First-principles data

Q: What does DFT (PBEsol) give for L12 MnPt$_{3}$ (space group Pm-3m) (partner: SrTiO3(001))?
A: The adhesion energy per unit area on SrTiO$_{3}$(001) calculated with PBEsol is 1.97 J m⁻² and the wetting ratio with the (001) surface of SrTiO$_{3}$ calculated using the PBEsol functional is 0.41.